According to r²SCAN, orthorhombic Ca₂PO₃N in Pnma, no. 62 has an average partial charge on calcium by Bader partitioning of 1.61 e, an average partial charge on phosphorus by Bader partitioning of 3.75 e, an average partial charge on oxygen by Bader partitioning of -1.60 e and an average partial charge on nitrogen by Bader partitioning of -2.17 e.